First-principles data

At the r2SCAN+U level, CaSc2MoO6 (P1) shows an EFG tensor eigenvalue Vzz for Ca of 2.98 ×10²¹ V/m², an asymmetry parameter of the electric field gradient at Ca of 0.24, a Ca quadrupolar coupling magnitude of 2.94 MHz, a highest NQR transition frequency for Ca of 0.627 MHz, an EFG tensor eigenvalue Vzz for Mo of -11.0 ×10²¹ V/m² and an asymmetry parameter of the electric field gradient at Mo of 0.38.

According to r2SCAN, Ce2YbPdPt2Sn3 (Amm2) has an EFG tensor eigenvalue Vzz for Pd of -1.33 ×10²¹ V/m², a Pd quadrupolar coupling magnitude of 21.2 MHz and a highest NQR transition frequency for Pd of 5.99 MHz.

At the r2SCAN+U level, triclinic CsPu3O9 (No. 2) shows an EFG tensor eigenvalue Vzz for Cs of 9.17 ×10²¹ V/m², an asymmetry parameter of the electric field gradient at Cs of 0.20, a Cs quadrupolar coupling magnitude of 0.761 MHz and a highest NQR transition frequency for Cs of 0.162 MHz.

At the r2SCAN+rVV10 level, orthorhombic K8P2Po (No. 71) shows an EFG tensor eigenvalue Vzz for P of -1.88 ×10²¹ V/m², an asymmetry parameter of the electric field gradient at P of 0.10, an EFG tensor eigenvalue Vzz for Po of 12.8 ×10²¹ V/m² and an asymmetry parameter of the electric field gradient at Po of 0.48.

At the r2SCAN level, tetragonal SrAu2Al2 (No. 139) shows an EFG tensor eigenvalue Vzz for Sr of 3.87 ×10²¹ V/m², an asymmetry parameter of the electric field gradient at Sr of 0.00, a Sr quadrupolar coupling magnitude of 28.6 MHz, a highest NQR transition frequency for Sr of 4.76 MHz, an EFG tensor eigenvalue Vzz for Al of -0.58 ×10²¹ V/m² and an asymmetry parameter of the electric field gradient at Al of 0.00.

At the r2SCAN level, Rb3P6N11 (P4132) shows an EFG tensor eigenvalue Vzz for P of 4.73 ×10²¹ V/m² and an asymmetry parameter of the electric field gradient at P of 0.73.

According to r2SCAN, tetragonal NpCr2Si2C (No. 123) has an EFG tensor eigenvalue Vzz for Cr of -5.53 ×10²¹ V/m², an asymmetry parameter of the electric field gradient at Cr of 0.16, a Cr quadrupolar coupling magnitude of 20.1 MHz, a highest NQR transition frequency for Cr of 10.1 MHz, an EFG tensor eigenvalue Vzz for Si of 1.84 ×10²¹ V/m² and an asymmetry parameter of the electric field gradient at Si of 0.00.

At the r2SCAN level, Pd5Sb2Se2 (C2/m) shows an EFG tensor eigenvalue Vzz for Sb of -5.98 ×10²¹ V/m², an asymmetry parameter of the electric field gradient at Sb of 0.88, a Sb quadrupolar coupling magnitude of 78.5 MHz, a highest NQR transition frequency for Sb of 21.2 MHz, an EFG tensor eigenvalue Vzz for Se of 9.04 ×10²¹ V/m² and an asymmetry parameter of the electric field gradient at Se of 0.62.

At the r2SCAN level, rhombohedral LiPb2InO6 (No. 146) shows an EFG tensor eigenvalue Vzz for Li of 0.056 ×10²¹ V/m², an asymmetry parameter of the electric field gradient at Li of 0.00, a Li quadrupolar coupling magnitude of 0.054 MHz, a highest NQR transition frequency for Li of 0.027 MHz, an EFG tensor eigenvalue Vzz for In of 4.78 ×10²¹ V/m² and an asymmetry parameter of the electric field gradient at In of 0.00.

At the r2SCAN+U level, monoclinic Tl2U3SbO12 (No. 12) shows an EFG tensor eigenvalue Vzz for Tl of -7.24 ×10²¹ V/m², an asymmetry parameter of the electric field gradient at Tl of 0.47, an EFG tensor eigenvalue Vzz for Sb of 2.46 ×10²¹ V/m², an asymmetry parameter of the electric field gradient at Sb of 0.41, a Sb quadrupolar coupling magnitude of 32.3 MHz and a highest NQR transition frequency for Sb of 9.40 MHz.

According to r2SCAN, hexagonal CuTaS2 (No. 194) has an EFG tensor eigenvalue Vzz for Cu of -9.08 ×10²¹ V/m², an asymmetry parameter of the electric field gradient at Cu of 0.00, a Cu quadrupolar coupling magnitude of 48.3 MHz, a highest NQR transition frequency for Cu of 24.1 MHz, an EFG tensor eigenvalue Vzz for Ta of -10.9 ×10²¹ V/m² and an asymmetry parameter of the electric field gradient at Ta of 0.00.

According to r2SCAN, Zr2CAs (P63/mmc) has an EFG tensor eigenvalue Vzz for Zr of -1.11 ×10²¹ V/m², an asymmetry parameter of the electric field gradient at Zr of 0.00, a Zr quadrupolar coupling magnitude of 4.72 MHz, a highest NQR transition frequency for Zr of 1.42 MHz, an EFG tensor eigenvalue Vzz for C of 0.15 ×10²¹ V/m² and an asymmetry parameter of the electric field gradient at C of 0.00.